DFT results

NbRuRh2H (P4/mmm); r²SCAN; formation energy per atom -0.38 eV atom⁻¹
Li₂Ti₂Pt₂GaAl (P4̄m2); r²SCAN shifted to the HSE06 gap; refractive index at 589 nm (E ⊥ c) 6.41; index of refraction for c-polarized light (589 nm) 6.45
alpha-vanadium pentoxide, sulfur substitutional on oxygen, Wyckoff position 4e at (0.25, 0.1, 0.49); r²SCAN+rVV10 with HSE06 band edges (remark: further charges may be stable); ZPL position for hole capture by a center of charge 0 1.72 eV; Franck–Condon shift for hole capture at charge 0 0.78 eV; avg. phonon energy (h⁺ capture at q = 0) 69 meV; lower bound on the electron–phonon coupling strength (Huang–Rhys S) for hole capture at defect charge 0 11.2; classical hole capture barrier (q = 0) 0.29 eV; luminescence band maximum for radiative capture of a hole by the defect with charge 0 0.94 eV
gallium phosphide (GaP), defect pair of a sulfur substitutional on phosphorus and a sulfur substitutional on phosphorus; HSE (remark: shallow levels aren't counted); max. stable charge state 2 e
BaSrSn (Pnma), (001) surface, ending in Ba over Sn, from the bulk band edges; HSE; valence band maximum below the vacuum level 2.34 eV
Ca₄Ni₃CoSi₈O₂₄ (P2); r²SCAN+U; distance to the convex hull 0.0 meV per atom; volumetric mass density 3.79 g/cm³
rock-salt lead selenide, p-type conduction; r²SCAN with spin–orbit coupling (remark: The undoped crystal's own electrons and holes change the coefficient by 10 μV/K or more up to 10¹⁸ per cm³ at 300 K, up to 10¹⁹ at 600 K and up to 10²⁰ at 900 K, and the second set's often at heavier doping and lower temperature too. Those values hang on the gap, and on giving electrons and holes the same relaxation time. r2SCAN usually makes a gap too narrow. HSE06 gives these bands a gap of 0.14 eV); Seebeck coefficient at 900 K and a carrier concentration of 1e+18 cm⁻³ 10 uV/K; Seebeck coefficient at 900 K and a carrier concentration of 1e+19 cm⁻³ 97 uV/K; Seebeck coefficient at 900 K and a carrier concentration of 1e+20 cm⁻³ 207 uV/K; Seebeck coefficient at 900 K and a carrier concentration of 1e+21 cm⁻³ 128 uV/K
V4PS8 (F-43m), In substituting for V, 1 in 8; BEEF-vdW (remark: doubtful: it includes the strain energy of another functional's geometry); substitution energy E_sub 1.26 eV
SrNi₄As₃ (P4/mmm); r²SCAN; ρλ along the worst axis 57.1 ×10⁻¹⁶ Ω m²
Sr₂Ni₃AgSb₄ (P4̄m2); r²SCAN; electric field gradient V_zz at Sr 1.44 ×10²¹ V/m²; EFG asymmetry parameter η at the Sr site 0.50; unsigned quadrupole coupling constant (QCC) of Sr 10.7 MHz; highest Sr NQR frequency 1.74 MHz; electric field gradient V_zz at Ag -0.60 ×10²¹ V/m²; EFG asymmetry parameter η at the Ag site 0.00
PdPtGe (P6₃mc), (0001) in-plane biaxial strain of +1.2%; r²SCAN; density of states N(E) averaged over approximately E_F ± 0.2 eV 0.333 states/eV per atom; energy relative to the unstrained structure 3.223 meV per atom; average of the two in-plane principal stresses (tension taken as positive) 2.599 GPa
SrNi₂F₈ (C2); r²SCAN+U; mean on-site interatomic force constant (IFC) for Sr 84 N/m; mean on-site interatomic force constant (IFC) for Ni 495 N/m; mean on-site interatomic force constant (IFC) for F 141 N/m
La2Pt6AlB (I4mm); r²SCAN; electronic density of states at the Fermi level N(E_F) 0.15 per eV per atom
MoNi (P2₁/m); r²SCAN; bulk elastic modulus 258 GPa
Ca₂LaRh₉ (R3̄m); r²SCAN; lanthanum 5d occupation number per atom 2.1; occupied La 5d band center relative to the Fermi level -2.62 eV; lanthanum 4f occupation number per atom 0.2; occupied La 4f band center relative to the Fermi level -1.74 eV; rhodium 4d occupation number per atom 8.3; occupied Rh 4d band center relative to the Fermi level -2.36 eV
Ca₂FeNbO₆ (P2₁/c); r²SCAN+U; rms displacement of Ca along the a axis at 298 K 0.082 Å; square root of the b-axis mean-square displacement of Ca at 298 K 0.081 Å; root-mean-square displacement of calcium along the c axis at 298 K 0.085 Å; rms displacement of Fe along the a axis at 298 K 0.065 Å; square root of the b-axis mean-square displacement of Fe at 298 K 0.064 Å; root-mean-square displacement of iron along the c axis at 298 K 0.063 Å
Zr₃Pd₄P₄ (Pm); r²SCAN; percentage of solar radiation absorbed by an opaque slab 49 %; luminous transmittance of a 10 nm thick film 22 %; hyperbolic bandwidth 0.00 eV; mean imaginary dielectric constant ε₂ due to interband transitions at wavelengths of 800 to 2500 nm 24
Nb₄B (Cmcm); r²SCAN; formation energy per atom -0.31 eV atom⁻¹
cadmium chloride (CdCl₂) (I4̄2d); HSE; computed bandgap energy 4.47 eV [experiment: CdCl2 (phase not stated): band gap 6.7 eV (35 K, approximate, onset of interband transition above exciton peak, reflectance)]
Co₃MnO₈ (P6₃mc); r²SCAN with spin–orbit coupling; Co orbital moment for magnetization along the c axis 0.017 Bohr magnetons; Mn orbital moment for magnetization along the c axis -0.013 Bohr magnetons; orbital magnetic moment of cobalt with spins along the a axis 0.040 Bohr magnetons; orbital magnetic moment of manganese with spins along the a axis -0.015 Bohr magnetons
RbMnSn₂Cl₈ (P1̄); r²SCAN+U+rVV10; spontaneous magnetization 0.14 T
TlNdTe₂ (R3̄m), temp. 300 K; r²SCAN+rVV10; single-grain lattice thermal conductivity κ_l (a axis, 100 nm grain) 1.1 W/(m K); κ_L along b in a single 100 nm grain 1.1 W/(m K); c-axis lattice thermal conductivity of a single 100 nm grain 0.75 W/(m K)
AgTeO₃ (P2₁/c); r²SCAN; effective hole mass along a direction tilted 19° from the normal to the b–c plane 4.8 m₀; effective hole mass along a direction tilted 19° from the c axis 5.6 m₀; b-axis hole mass m_h,b 6.1 m₀
Ca₃YRh₈ (R3m); r²SCAN; unscreened plasma energy of the conduction electrons 4.58 eV; unscreened plasma energy (minimum over polarisation directions) 4.50 eV; lowest plasmon frequency 9.89 eV; Q_LSP (−ε′/ε″) at 633 nm 0.90; percentage of solar radiation absorbed by an opaque slab 31 %; luminous transmittance of a 10 nm thick film 24 %